Simulation summary

Within OFR2, Ag1 C1 N1 O1 (R3m) is found to have a cell volume V (hexagonal axes, 12 atoms) of 174.7 Å³.
Hf2 Nb1 O8 Zr1 (P-4m2) was studied in r²SCAN, where its unit-cell volume (12 atoms) equals 131.2 Å³ and its volume per atom equals 10.93 Å³.
Within rev-vdW-DF2, Bi2 Se2 Te1 (C2/m) is found to have a unit cell volume (10 atoms) of 308.7 Å³.
Ge1 S5 Sc2 (P-1) was studied in r²SCAN+rVV10, where its cell volume equals 684.2 Å³ and its number of formula units Z equals 4.
Within LDA, Co1 Si4 Ti2 Zr1 (Pmm2) is found to have a unit cell volume of 113.9 Å³ and a number of atoms in the cell of 8.
Within r²SCAN, V (Fddd) is found to have a volume of the conventional unit cell (8 atoms) of 107.4 Å³ and a volume per atom of 13.42 Å³.
Within r²SCAN, Cd1 Ga4 Sb4 Se1 (R3m) is found to have a volume of the conventional unit cell (hexagonal axes, 30 atoms) of 865.7 Å³ and a volume per atom of 28.86 Å³.
Within SCAN, Sn2GeSi (Pmm2) is found to have a unit cell volume of 111.3 Å³ and a number of atoms in the cell of 4.
KBiSe2 (R3m) was studied in r²SCAN, where its cell volume V (hexagonal axes) equals 369.8 Å³ and its number of atoms in the cell equals 12.
Within r²SCAN+U, Co1 Li1 O7 P2 (P21/c) is found to have a unit-cell volume of 496.8 Å³, a number of atoms in the cell of 44 and a volume per atom of 11.29 Å³.
Within PET-OMat-S (machine-learned potential), Si9 Sn1 W5 (Fmm2) is found to have a unit cell volume (60 atoms) of 859.0 Å³.
L12 Fe3Ni was studied in EAM (force field), where its conventional cell volume (Z = 1) equals 46.39 Å³.
alpha-Ga2O3 (R-3c) was studied in r²SCAN, where its unit cell volume (hexagonal axes) equals 289.2 Å³ and its number of formula units Z equals 6.
Within EAM (force field), B2 AlPt is found to have a unit cell volume (Z = 1) of 30.84 Å³.
Within PBE+D3, Ca2 O4 Sn1 (Pbam) is found to have a unit cell volume of 188.3 Å³ and a number of atoms in the cell of 14.
Ba3 Ca1 Cu6 La2 O13 (Cm) was studied in r²SCAN, where its volume of the conventional unit cell (50 atoms) equals 712.0 Å³.
Within AM05, Cl6 Cu2 Na1 Sc1 (R-3) is found to have a unit cell volume (hexagonal axes) of 676.4 Å³ and a number of formula units Z of 3.
Within r²SCAN, Bi2 S1 Sb1 (R-3m) is found to have a cell volume V (hexagonal axes) of 343.0 Å³ and a number of formula units Z of 3.
In1 Sc1 Si2 (P-3m1) was studied in N12, where its unit cell volume equals 148.3 Å³ and its number of atoms in the cell equals 8.
Within CHGNet 0.3.0 (machine-learned potential), Mo5 N8 W3 (P-3m1) is found to have a volume of the conventional unit cell (16 atoms) of 165.0 Å³ and a volume per atom of 10.31 Å³.
rhombohedral perovskite CsGeCl3 was studied in B3LYP (remark: it relaxed far from the starting structure), where its unit-cell volume (hexagonal axes, Z = 3) equals 574.5 Å³.
Mo1 O3 Y1 (Pnma) was studied in r²SCAN+rVV10, where its volume of the unit cell (20 atoms) equals 240.6 Å³ and its volume per atom equals 12.03 Å³.
Al2 Ta1 Zr1 (Pnma) was studied in r²SCAN, where its volume of the conventional unit cell (16 atoms) equals 292.5 Å³.
Within PET-OMAD-S (machine-learned potential), Mg2Ge2PN3 (C2) is found to have a volume of the unit cell (Z = 2) of 220.5 Å³.
Within PBEsol, Cu1 Nb3 (Pm-3n) is found to have a volume of the unit cell (Z = 2) of 129.7 Å³.
Within Stillinger-Weber (force field), Cd1 S4 Zn3 (Pmn21) is found to have a unit cell volume of 337.1 Å³ and a number of formula units Z of 2.
Ge1 O4 Ti1 (Cmmm) was studied in rigid-ion Morse (force field), where its unit cell volume equals 119.1 Å³ and its number of formula units Z equals 2.
Be1 O2 Zn1 (Pna21) was studied in HSEsol, where its cell volume V equals 141.0 Å³, its number of atoms in the cell equals 16 and its volume per atom equals 8.810 Å³.
Within vdW-DF3-opt2, Br2 La3 Te2 (R-3m) is found to have a volume of the conventional unit cell (hexagonal axes) of 705.2 Å³ and a number of formula units Z of 3.
Within r²SCAN, Ag4 Al1 Au1 (Cmmm) is found to have a volume of the conventional unit cell of 202.4 Å³ and a number of atoms in the cell of 12.
Ga2 In1 O6 Sc1 (Cm) was studied in MACE-MPA-0+D3(BJ) (machine-learned potential), where its cell volume V (Z = 2) equals 237.6 Å³.
Fe5 S1 Si2 (I4/mmm) was studied in r²SCAN, where its unit cell volume equals 412.2 Å³ and its number of atoms in the cell equals 32.